First-principles data

Formula	Method	Remark	Result
junction between lanthanum lutetium oxide and strontium hafnate (substrate: SrHfO3(001))	a dielectric-dependent hybrid + spin-orbit coupling	this method failed a lab check: barrier for electrons	conduction-band offset (SrHfO3 minus LaLuO3) -1.009 eV
junction between β-(Al0.375Ga0.625)2O3 and β-(Al0.75Ga0.25)2O3 (substrate: β-(Al0.375Ga0.625)2O3(001))	a dielectric-dependent hybrid + spin-orbit coupling	-	conduction-band offset (β-(Al0.75Ga0.25)2O3 minus β-(Al0.375Ga0.625)2O3) 0.669 eV; calculated band gap of β-(Al0.375Ga0.625)2O3 5.94 eV; calculated band gap of β-(Al0.75Ga0.25)2O3 6.83 eV